La4SiTe3(100) surface in Pm-3m; RPBE (remark: on the La2SiTe side of (100), next to La and Si); dissociative chemisorption energy of N2 with fragments on neighbouring sites at the RPBE level: -1.48 eV